Simulation summary

When migration of the indium interstitial in wurtzite AlN (+3 charge state) is calculated with HSE (remark: r2SCAN's barrier changed by +0.38 eV from the smaller supercell to the larger, so it may not be converged in the cell's size; In r2SCAN a form with the displaced host atom further from the guest, or the host further rearranged, lies up to 0.3 eV below the lowest compact form), the migration barrier in the (0 0 1) plane is 1.95 eV.

When oxygen vacancy diffusion in rocksalt CaO (+2 charge state) is calculated with RPA+ on HSE06's orbitals (remark: not checked against measurements), the migration barrier for the shortest hop (3.39 Å) is 2.00 eV.

We ran r²SCAN on migration of the nitrogen interstitial in zircon-type ZrSiO4 (+3 charge state) and found that its energy barrier for three-dimensional migration is 2.53 eV.

When migration of the strontium interstitial in SrRu2O6 (P-31m, No. 162) (ion charge: 2, path: the easiest) is calculated with HSE06 on a learned potential's paths, the migration energy barrier is 1.05 eV.

When migration of the oxygen interstitial in BiTi8O7 (Cmmm, No. 65) (path: the easiest) is calculated with r²SCAN on a learned potential's paths, the migration energy barrier is 1.23 eV.

When Ta migration by the interstitial mechanism in HfO2 (Pca21) (polar orthorhombic, charge +5) is calculated with r²SCAN, the energy barrier for migration along [0 0 1] is 2.53 eV, the upper-bound migration energy E_m parallel to the (0 1 0) plane is 2.99 eV and the upper bound for the barrier height of long-range 3-D migration is 3.71 eV.

We ran r²SCAN on migration of the calcium interstitial in bixbyite Y2O3 (+2 charge state) and found that its energy barrier for three-dimensional migration is 1.67 eV.

We ran RPA+ on HSE06's orbitals on migration of the calcium interstitial in bixbyite In2O3 (+2 charge state) (remark: this method missed its lab check) and found that its migration barrier in all three dimensions is 1.45 eV.